Task: estimate the PBE0 result for an In vacancy defect neighboring a H interstitial defect in bixbyite indium oxide (space group Ia-3) (remark: the host may rearrange around v_In–H_i(+1)).
Answer: binding energy (positive if they attract) (v_In(0) + H_i(+1) → v_In–H_i(+1)) 1.31 eV

Task: estimate the HSE06 result for S on O's site next to Sn on Hf's site in monoclinic HfO2 (space group P21/c) (remark: S_O–Sn_Hf(+8) has rearranged away from the named sites; the host may rearrange around S_O–Sn_Hf(+8); S_O–Sn_Hf(+8) may not be converged; S_O(+8) may not be converged; a level of S_O–Sn_Hf may be missing).
Answer: binding energy (positive if they attract) (Fermi level at the host's own trapped hole's level) -0.01 eV

Q: What does HSE06 give for O replacing C neighboring an O interstitial defect in 4H-silicon carbide?
A: The binding energy (positive if they attract) (Fermi level at the valence band's top) is 0.64 eV, the binding energy (positive if they attract) (Fermi level at mid-gap) is 3.32 eV, the binding energy (positive if they attract) (Fermi level at the conduction band's bottom) is 3.33 eV and the binding energy (positive if they attract) (between neutral defects) is 4.63 eV.

Task: estimate the HSE06 result for O replacing P neighboring a H interstitial defect in zincblende indium phosphide.
Answer: binding energy (positive if they attract) (O_P(+1) + H_i(+1) → O_P–H_i(+2)) 0.79 eV

Task: estimate the HSE06 result for Mg replacing Al neighboring Mg replacing Al in corundum (alumina).
Answer: binding energy (positive if they attract) (Mg_Al(0) + Mg_Al(+1) → Mg_Al–Mg_Al(+1)) 0.20 eV, binding energy (positive if they attract) (Mg_Al(0) + Mg_Al(0) → Mg_Al–Mg_Al(0)) 0.31 eV, binding energy (positive if they attract) (Mg_Al(-1) + Mg_Al(0) → Mg_Al–Mg_Al(-1)) 0.14 eV and binding energy (positive if they attract) (Mg_Al(-1) + Mg_Al(-1) → Mg_Al–Mg_Al(-2)) -0.48 eV

Task: estimate the r2SCAN result for a vacancy of Al next to interstitial H in wurtzite AlN (space group P63mc) (remark: v_Al can rearrange into a lower defect).
Answer: binding energy (positive if they attract) (v_Al(0) + H_i(+1) → v_Al–H_i(+1)) 2.43 eV, binding energy (positive if they attract) (v_Al(-1) + H_i(+1) → v_Al–H_i(0)) 3.53 eV, binding energy (positive if they attract) (v_Al(-2) + H_i(+1) → v_Al–H_i(-1)) 4.09 eV and binding energy (positive if they attract) (v_Al(-3) + H_i(+1) → v_Al–H_i(-2)) 4.61 eV

Q: What does HSE06 give for a substitutional In dopant neighboring a substitutional S dopant in diamond cubic silicon?
A: The binding energy (positive if they attract) (In_Si(-1) + S_Si(+2) → In_Si–S_Si(+1)) is 1.76 eV and the binding energy (positive if they attract) (In_Si(-1) + S_Si(+1) → In_Si–S_Si(0)) is 1.35 eV.

Q: What does HSE06 give for P on Si's site next to a vacancy of Si in HfSiO4 (space group I41/amd) (remark: P_Si–v_Si(+1) can rearrange into a lower defect; P_Si–v_Si can rearrange into a lower defect; v_Si(+2) can rearrange into a lower defect; the host may rearrange around v_Si(+2); v_Si can rearrange into a lower defect)?
A: The binding energy (positive if they attract) (Fermi level at the valence band's top) is -0.49 eV.

Task: estimate the PBE0 result for an O antisite on the N site neighboring an O antisite on the N site in sinoite (disilicon dinitride oxide).
Answer: binding energy (positive if they attract) (O_N(+1) + O_N(+1) → O_N–O_N(+2)) -0.86 eV and binding energy (positive if they attract) (O_N(-1) + O_N(-1) → O_N–O_N(-2)) 0.61 eV

Task: estimate the HSE06 result for Ge replacing Ga neighboring Mg replacing Ga in alpha-gallium nitride.
Answer: binding energy (positive if they attract) (Fermi level at the valence band's top) 0.39 eV, binding energy (positive if they attract) (Fermi level at mid-gap) 0.52 eV, binding energy (positive if they attract) (Fermi level at the conduction band's bottom) 0.52 eV and binding energy (positive if they attract) (between neutral defects) 3.58 eV

Q: What does HSE06 give for As replacing Si neighboring a Si vacancy defect in zincblende SiGe (space group F-43m) (ordered alloy phase) (remark: As_Si–v_Si(+1) can rearrange into a lower defect)?
A: The binding energy (positive if they attract) (Fermi level at the valence band's top) is 0.00 eV.

Task: estimate the HSE06 result for C on O's site next to interstitial Li in β-Ga2O3 (space group C2/m) (remark: the host may rearrange around C_O–Li_i(+4)).
Answer: binding energy (positive if they attract) (C_O(+3) + Li_i(+1) → C_O–Li_i(+4)) -0.90 eV